Calculated properties

Cu$_{4}$SnP$_{10}$ (space group R3m, rhombohedral) was studied in LDA, where its computed minimum direct energy gap equals 0.815 eV.

Within TASK, rhombohedral tetraaluminium tricarbide (+2.4% uniaxial strain along [11-20]) is found to have a computed minimum direct energy gap of 2.651 eV.